Calculated properties

Boltzmann equation in the hybrid HSE06 run on Sr2GaN [Pnma] finished: share of the lattice thermal conductivity that is tunnelling between modes at 300 K by the Boltzmann equation in HSE06 = 8.01 %, mean width of the phonons, as a share of their frequency, in HSE06 at 300 K = 2.1 %
DFT (r2SCAN) run on Zn5Au2Sr [Immm, orthorhombic] finished: reflectance (450 nm) = 75 %, reflectance (550 nm) = 74 %, reflectance (633 nm) = 75 %, reflectance (650 nm) = 74 %
DFT (r2SCAN) run on BaSO4 [I41/amd], (001) surface finished: surface ionization energy = 6.48 eV
ensemble Monte Carlo (on r²SCAN's valleys corrected by HSE06) run on HgMgSi2P4 [I-4, tetragonal] (remark: with couplings borrowed from higher states) finished: fall of the electrons' velocity between the field of its maximum and twice that field = 12 %, maximum drift velocity of electrons = 1.089 10⁷ cm/s, field at which electrons reach 90% of their maximum velocity = 38 kV/cm, electron mobility along the field by Monte Carlo = 480 cm²/(V s), mean energy of electrons at 100 kV/cm = 0.232 eV, mean velocity of electrons over their first 50 nm at 100 kV/cm = 1.31 10⁷ cm/s
r²SCAN+rVV10 shifted to the HSE06 gap run on CeMgI6 [P-31m] finished: refractive index at 589 nm (across c) = 2.66, refractive index at 589 nm (along c) = 2.38
r²SCAN+rVV10 run on K2Rb2OI2 [I4/mmm, tetragonal] finished: electrons per atom (filled shells, Rb 4p) = 6.0, band centre from the valence band top (filled shells, Rb 4p) = -11.74 eV, electrons per atom (filled shells, K 3p) = 6.0, band centre from the valence band top (filled shells, K 3p) = -13.88 eV, electrons per atom (filled shells, O 2p) = 5.4, band centre from the valence band top (filled shells, O 2p) = -0.37 eV
SOGGA11 run on In4GaP2As3 [Imm2, orthorhombic], (001) in-plane biaxial strain of +3% finished: lowest optical phonon at the zone centre (negative if imaginary) = -46.15 cm⁻¹
hybrid DFT (HSE06) run on a-HfSiO (atomic ratio Hf:Si:O = 16.7:16.7:66.7), substitutional tantalum on the hafnium site (Ta_Hf), mean across sites (remark: this method failed its lab check; a learned potential made the glass) finished: effective correlation energy U (charge 0) = 0.54 eV
r²SCAN+U run on MnBaO2Br [Cmcm, orthorhombic], T = 300 K finished: lattice thermal conductivity = 4.9 W/(m K), isotopically pure lattice thermal conductivity = 5.0 W/(m K), lattice thermal conductivity in 100 nm grains = 4.1 W/(m K), lattice thermal diffusivity = 3.1 mm²/s, isochoric heat capacity = 1.58 MJ/(m³ K), heat capacity weighted anharmonic linewidth percent of frequency = 1.7
Meep, on r²SCAN+rVV10 run on BiGa2Sb [I-42d, tetragonal] finished: wire-grid extinction ratio at 365 nm = 60.1 dB, wire-grid transmittance at 365 nm = 58 %
DFT (PBEsol) run on SnCu2BeTe4 [I-4, tetragonal] finished: volume = 26.4 Å³/atom
SevenNet-l3i5 (machine-learned potential) run on Cs3RbAg2P2 [Pm] finished: lowest optical phonon at the zone centre (negative if imaginary) = 29.89 cm⁻¹